Calculated properties

1. Cr2GeN (space group #194), using the Ti2GeN cell parameters: r2SCAN net magnetization 1.4 μ_B/atom
2. CoAlRuCu (space group #139): HSE06 net magnetization 0.7 μ_B/atom
3. Sr2PtAmO6 (space group #14): r2SCAN net magnetization 0.5 μ_B/atom
4. Ba2N2At (space group #15): r2SCAN+rVV10 net magnetization 0.0 μ_B/atom